{"compound": "MnSiON", "space_group": "Pca21, orthorhombic", "method": "r2SCAN+U and HSE06", "largest longitudinal e [C/m²]": 1.54, "largest longitudinal d [pC/N]": 16.3, "largest shear d [pC/N]": 19.6, "size of hydrostatic d [pC/N]": 4.0, "largest longitudinal g [mV m/N]": 125, "largest thickness coupling k2 [%]": 14.7}
{"compound": "BaAg2SiSe2S2", "space_group": "C2", "method": "r2SCAN+rVV10 and r2SCAN", "largest longitudinal e [C/m²]": 0.11, "largest longitudinal d [pC/N]": 3.0, "largest shear d [pC/N]": 10.5, "size of hydrostatic d [pC/N]": 1.8, "largest longitudinal g [mV m/N]": 30.4, "largest thickness coupling k2 [%]": 0.2}
{"compound": "Sb6O7(SO4)2", "space_group": "Ccc2, orthorhombic", "method": "r2SCAN", "largest longitudinal e [C/m²]": 1.54, "largest longitudinal d [pC/N]": 20.6, "largest shear d [pC/N]": 28.6, "size of hydrostatic d [pC/N]": 24.2, "largest longitudinal g [mV m/N]": 85.7, "largest thickness coupling k2 [%]": 14.3}
{"compound": "bismuth magnesium tin oxide (Bi2MgSnO6)", "space_group": "R3, rhombohedral", "method": "r2SCAN", "largest longitudinal e [C/m²]": 4.36, "largest longitudinal d [pC/N]": 71.8, "largest shear d [pC/N]": 135, "size of hydrostatic d [pC/N]": 28.0, "largest longitudinal g [mV m/N]": 115, "largest thickness coupling k2 [%]": 34.6}
{"compound": "NiMnP2O7", "space_group": "C2, monoclinic", "method": "r2SCAN+U and HSE06", "largest longitudinal e [C/m²]": 0.58, "largest longitudinal d [pC/N]": 11.0, "largest shear d [pC/N]": 29.4, "size of hydrostatic d [pC/N]": 1.2, "largest longitudinal g [mV m/N]": 103, "largest thickness coupling k2 [%]": 2.0}
{"compound": "AuBrF6", "space_group": "P21", "method": "r2SCAN+rVV10 and r2SCAN", "largest longitudinal e [C/m²]": 0.10}
{"compound": "gallium chromium tungsten oxide (GaCrWO6)", "space_group": "P42nm, tetragonal", "method": "r2SCAN+U and HSE06", "largest longitudinal e [C/m²]": 0.25, "largest longitudinal d [pC/N]": 0.9, "largest shear d [pC/N]": 2.1, "size of hydrostatic d [pC/N]": 0.5, "largest longitudinal g [mV m/N]": 4.8, "largest thickness coupling k2 [%]": 0.1}
{"compound": "SbPS", "space_group": "P1, triclinic", "method": "r2SCAN+rVV10 and r2SCAN", "largest longitudinal e [C/m²]": 0.51, "largest longitudinal d [pC/N]": 22.1, "largest shear d [pC/N]": 39.3, "size of hydrostatic d [pC/N]": 13.6, "largest longitudinal g [mV m/N]": 187, "largest thickness coupling k2 [%]": 7.3}
{"compound": "CdBr2", "space_group": "P63mc", "method": "r2SCAN+rVV10 and r2SCAN", "largest longitudinal e [C/m²]": 0.02, "largest longitudinal d [pC/N]": 1.3, "largest shear d [pC/N]": 3.4, "size of hydrostatic d [pC/N]": 0.1, "largest longitudinal g [mV m/N]": 20.9, "largest thickness coupling k2 [%]": 0.0}
{"compound": "Zn2SiO4", "space_group": "I-42m", "method": "r2SCAN", "largest longitudinal e [C/m²]": 0.54, "largest longitudinal d [pC/N]": 5.2, "largest shear d [pC/N]": 11.9, "size of hydrostatic d [pC/N]": 0.0, "largest longitudinal g [mV m/N]": 84.0, "largest thickness coupling k2 [%]": 2.7}
{"compound": "Ta-Fe-Ru-Ga compound TaFeRuGa", "space_group": "F-43m, cubic", "method": "r2SCAN", "largest longitudinal e [C/m²]": 0.36, "largest longitudinal d [pC/N]": 1.3, "largest shear d [pC/N]": 2.2, "size of hydrostatic d [pC/N]": 0.0, "largest longitudinal g [mV m/N]": 2.6, "largest thickness coupling k2 [%]": 0.1}
{"compound": "ordered Sr1.5Ca0.5NiWO6", "space_group": "P1, triclinic", "method": "r2SCAN+U and HSE06", "largest longitudinal e [C/m²]": 0.22, "largest longitudinal d [pC/N]": 1.6, "largest shear d [pC/N]": 3.6, "size of hydrostatic d [pC/N]": 0.3, "largest longitudinal g [mV m/N]": 10.4, "largest thickness coupling k2 [%]": 0.1}
{"compound": "cadmium indium selenide (CdIn2Se4)", "space_group": "I-42m, tetragonal", "method": "r2SCAN+rVV10 and r2SCAN", "largest longitudinal e [C/m²]": 0.29, "largest longitudinal d [pC/N]": 5.9, "largest shear d [pC/N]": 11.0, "size of hydrostatic d [pC/N]": 0.0, "largest longitudinal g [mV m/N]": 62.5, "largest thickness coupling k2 [%]": 1.3}
{"compound": "alpha-Ge3N4", "method": "r2SCAN", "largest longitudinal e [C/m²]": 0.16, "largest longitudinal d [pC/N]": 0.5, "largest shear d [pC/N]": 0.8, "size of hydrostatic d [pC/N]": 0.3, "largest longitudinal g [mV m/N]": 6.3, "largest thickness coupling k2 [%]": 0.1}
{"compound": "hexagonal HgO", "method": "r2SCAN+rVV10 and r2SCAN", "largest longitudinal e [C/m²]": 0.02, "largest longitudinal d [pC/N]": 0.3, "largest shear d [pC/N]": 1.0, "size of hydrostatic d [pC/N]": 0.0, "largest longitudinal g [mV m/N]": 3.5, "largest thickness coupling k2 [%]": 0.0}
{"compound": "potassium sulfide (K2S3)", "space_group": "Cmc21, orthorhombic", "method": "r2SCAN+rVV10 and r2SCAN", "largest longitudinal e [C/m²]": 0.13, "largest longitudinal d [pC/N]": 3.8, "largest shear d [pC/N]": 11.1, "size of hydrostatic d [pC/N]": 2.6, "largest longitudinal g [mV m/N]": 61.7, "largest thickness coupling k2 [%]": 0.6}